First-principles data

Compound  Method  net magnetization [Bohr magnetons per atom]
MnP-type RhSb  r2SCAN meta-GGA  0.0